Calculations on the (010) surface of La₃SbN₂ in Pmmn, no. 59 (terminated by N over La and, on the other side, terminated by LaSb over N) with r2SCAN meta-GGA yield a γ_avg of 0.72 J/m² and a mean direction-averaged surface stress (tensile positive) of 1.2 N/m.
With r2SCAN+rVV10, we obtain for C₃₄H₃₂N₄O₈Zn₂ in P1̄, no. 2 a computed lowest direct bandgap of 3.18 eV.
With PET-OMat-S (machine-learned potential), we obtain for Fe4Co3PtB4 in Amm2 (remark: without LO-TO splitting) a highest Γ-point phonon frequency of 537 cm^-1.
With r2SCAN+rVV10, we obtain for SrInBi in Pnma, no. 62 a C11 of 36.5 GPa, a C12 of 20.5 GPa, a C13 of 22.1 GPa, a C22 of 53.8 GPa, a C23 of 31.5 GPa and a C33 of 44.3 GPa.
Calculations on F-43m GaP(110) on I-42d CuGaSe2(110) with r2SCAN+rVV10 with HSE06 band edges yield a barrier height for holes going from the film to the substrate of -0.19 eV.
With HSE06 hybrid DFT, we obtain for the (010) surface of orthorhombic Y2Mo3O12 in Pbcn (ending in 2 O over 2 O, Mo and 2 Mo, from the bulk band edges) a valence band maximum below the vacuum level of 10.58 eV.
Calculations on a chemically disordered alloy of CdS₁₋ₓTeₓ (x = 0.75) in P6₃mc, no. 186 with HSE06 hybrid DFT yield a bandgap calculated with spin–orbit coupling (SOC) of 1.24 eV, a computed Eg bowing factor of 1.57 eV and an Eg bowing b including spin-orbit effects of 1.74 eV.
Calculations on Pd₅Bi₃ in Cmcm, no. 63 with r2SCAN meta-GGA yield an avg. Bader vol. (Pd) of 18.0 Å^3 and an avg. Bader vol. (Bi) of 21.5 Å^3.
Calculations on Ta₅Ni₂ in I4/mmm, no. 139 with SevenNet-0 (machine-learned potential) yield a volume per atom of 16.1 Å³ per atom.
Calculations on MgCr₅O₈ in F4̄3m, no. 216 with PBEsol+SOC yield a maximum atom-resolved spin moment of 3.471 μB and a maximum absolute site-resolved orbital moment m_orb of 0.041 μB.
Calculations on Y₃Ir₂In₄ in P6̄, no. 174 with r2SCAN meta-GGA yield an Y 4d projected DOS at the Fermi level (states/eV per Y atom) of 0.64, an Ir 5d projected DOS at the Fermi level (states/eV per Ir atom) of 0.41, an In 5s projected DOS at the Fermi level (states/eV per In atom) of 0.034 and an In 5p projected DOS at the Fermi level (states/eV per In atom) of 0.46.
Calculations on La₅As₄Bi in I4/mmm, no. 139 with rev-vdW-DF2 yield a near-Fermi-level density of states (DOS, window half-width ≈ 0.2 eV) of 0.099 states/eV per atom.
Calculations on CaAu₂ in Imma, no. 74 with PBEsol+SOC yield a maximum phonon energy of 26 meV.
With r2SCAN meta-GGA, we obtain for the XPS Sc 2p signal of BaCuScSe₃ in Cmcm, no. 63 (reference: scandium, in space group 194) an EB referred to the valence-band maximum (VBM) of 400.19 eV, a ΔBE of 1.89 eV, an initial-state component of the XPS chemical shift of 0.98 eV and a core-hole screening contribution to the binding energy shift of 0.92 eV.
Calculations on Y4Rh3Zn in Pmmm with r2SCAN meta-GGA yield a N(EF) of 0.47 per eV per atom.
With HSE06 hybrid DFT, we obtain for Ba₄InNb₃O₁₂ in Im3̄m, no. 229 a computed single-spin-channel band gap of 4.25 eV.
Calculations on B6P in R-3m with r2SCAN meta-GGA yield a root-mean-square displacement of B along one axis at 298 K of 0.057 angstrom and a root-mean-square displacement of P along one axis at 298 K of 0.049 angstrom.
With HSE06 hybrid DFT, we obtain for Ga₂GeS in I4̄2d, no. 122 a volume per atom of 22.3 Å³ per atom.
Calculations on CaAgAl₃ in I4mm, no. 107 with r2SCAN meta-GGA yield an average partial charge on calcium by Bader partitioning of 1.39 e, an average partial charge on silver by Bader partitioning of -2.00 e and an average partial charge on aluminum by Bader partitioning of 0.20 e.
Calculations on Sb-site Tm in CsSbPo₂ in P2₁/c, no. 14 with HSE06 hybrid DFT (remark: further charges may be stable; 4f levels left out) yield an E(2+/0) - E_VBM of 0.12 eV and an E_CBM - E(2+/0) of 0.63 eV.
Calculations on Y₂RhAl₃ in P6₃/mmc, no. 194 with r2SCAN meta-GGA (remark: metallic, and in good metals electrons carry most of the heat) yield a B/G of 1.56, a longitudinal wave speed cL of 6.02 km/s, a shear wave velocity of 3.54 km/s, an average sound velocity of 3.92 km/s, a Debye temperature TD of 436 K and a κL,min of 1.0 W/(m K).
Calculations on La₅AuSe₄ in Immm, no. 71 with r2SCAN+rVV10 yield a selenium 4p occupation number per atom of 4.4 and an occupied Se 4p band center relative to the Fermi level of -4.25 eV.
Calculations on InGa₂Zn in Pmmm, no. 47 with DFT (PBEsol) yield a volume per atom of 19.0 Å³ per atom.
Calculations on MoSe2 on WTeS with r2SCAN+rVV10 yield an adhesion energy of 17.6 meV Å⁻², an interlayer distance d of 3.43 angstrom and an interface dipole Δ of -0.0427 eV.
With r2SCAN meta-GGA, we obtain for CaCuAs in P-6m2 a C11 of 168 GPa, a C12 of 57.4 GPa, a C13 of 24.2 GPa, a C33 of 113 GPa and a C44 of 30.0 GPa.
With DFT (PBEsol), we obtain for HfAgZn₂ in Fm3̄m, no. 225 a volume per atom of 16.0 Å³ per atom.
Calculations on a film of orthorhombic LaYO₃ (001) on rhombohedral KPrS₂ (101̄4) with r2SCAN+rVV10 yield a work per unit area to separate the interface into two free surfaces of 0.891 J/m², a minimum interfacial distance of 2.25 angstrom and an interface dipole Δ of -0.253 eV.
Calculations on TiFe₂B₄ in Immm, no. 71 with r2SCAN meta-GGA (remark: metallic, and in good metals electrons carry most of the heat) yield a B/G of 1.11, a longitudinal wave speed cL of 9.09 km/s, a shear wave velocity of 5.82 km/s, an average sound velocity of 6.39 km/s, a Debye temperature TD of 937 K and a κL,min of 2.8 W/(m K).
Calculations on Ag2PtBr4 in Cmce with r2SCAN+rVV10 yield a Vzz(Ag) of -4.31 ×10²¹ V/m² and an Ag-site field-gradient asymmetry parameter of 0.04.
Calculations on InGaAs2 in I-42d with r2SCAN+rVV10 yield an avg. Bader vol. (In) of 22.9 Å^3, an avg. Bader vol. (Ga) of 16.8 Å^3 and an avg. Bader vol. (As) of 30.4 Å^3.
Calculations on La2Rh4InSn3 in P-4m2 with r2SCAN meta-GGA yield an imaginary part of the dielectric constant due to interband transitions at 3 eV of 8.4 and an imaginary part of the dielectric constant due to interband transitions at 5 eV of 6.3.
With r2SCAN+U+rVV10, we obtain for K6FeBr8 in I4/mmm a Weiss constant θ of -0.97 K.